Computed values

## cubic AlAs (100)/cubic GaAs (100), coincidence cell 2
r2SCAN+rVV10 with HSE06 band edges results
remark: this method missed its lab check
electron barrier from GaAs into AlAs: 0.06 eV
measured: the interface of GaAs with AlAs: conduction band offset 0.29 eV (AlAs's edge is the higher, 300 K)

## rhombohedral LaAlO3 (10-14)/rhombohedral BiAlO3 (11-20)
r2SCAN+rVV10 with HSE06 band edges results
electron barrier from BiAlO3 into LaAlO3: 1.34 eV